First-principles data

Formula	Space group	Functional	Remark	Result
stillwellite (CeSiBO₅)	P3₁	r2SCAN+rVV10	the magnetic order is undecided	net magnetic moment 1.00 μB per formula unit
Lu₂O₂Se (lutetium oxyselenide)	P-3m1	r2SCAN+rVV10	-	total moment μ_tot 0.00 μB per formula unit
YMgFe₂O₆	P1	r2SCAN+U	-	net magnetic moment 0.00 μB per formula unit
Cu₂CrMnO₄	C2/c	DFT-r2SCAN	another spin order may be lower	net magnetic moment 7.00 μB per formula unit
ScW₂	Fd-3m	DFT-r2SCAN	-	total moment μ_tot 0.00 μB per formula unit
Ti₄SnO₁₀	P-1	DFT-HSE06	-	net magnetic moment 0.00 μB per formula unit
Be2Al2Te5	Imm2	DFT-r2SCAN	-	net moment 0.00 μB/formula unit
MgZrS₂	P4/mmm	DFT-r2SCAN	-	net magnetic moment 0.00 μB per formula unit
LiGaGe₂Si₅As₂	P1	r2SCAN+rVV10	-	magnetic moment 0.00 μB/formula unit
Os2AgGaAl2	P4mm	DFT-r2SCAN	-	net magnetic moment 0.00 μB per formula unit
Zr₃GeO₈	I-42m	r2SCAN+rVV10	-	total spin moment 0.00 μB/formula unit
Fe₂Co	P-3m1	DFT-r2SCAN	-	net magnetic moment 7.21 μB per formula unit
IrNi₃Pd₂	Amm2	MS-PBEl	another spin order may be lower	total spin moment per formula unit 3.48 μB
AgFeMo2O8	C2/c	r2SCAN+U	-	total spin moment 0.00 μB per formula unit
Co2MoSi	P4/mmm	DFT-r2SCAN	-	net moment per formula unit 1.14 μB
Ba₃La₂Sb₄	P-1	DFT-r2SCAN	-	net moment per formula unit 0.00 μB
BiSCl	P63mc	r2SCAN+rVV10	-	net moment per formula unit 0.00 μB
ZrNbMoS5	P-1	r2SCAN+rVV10	-	magnetic moment 0.00 μB per formula unit
RhO(OH) (rhodium oxyhydroxide)	R3m	r2SCAN+D4	-	net magnetic moment 0.00 μB/formula unit
YFeAl	P-62m	DFT-r2SCAN	-	net moment 0.31 μB/formula unit
Rb₂OsF₆	Fm-3m	HSE12	another spin order may be lower	total magnetic moment 2.00 μB per formula unit
Y₃Si	P4₂/n	DFT-r2SCAN	-	magnetic moment 0.00 μB per formula unit
inverse Heusler Fe₂CoAl	-	PBEsol+SOC	-	net moment per formula unit 4.84 μB
Li₃AuO₃	P4₂/mnm	r2SCAN+rVV10	-	total spin moment 0.00 μB per formula unit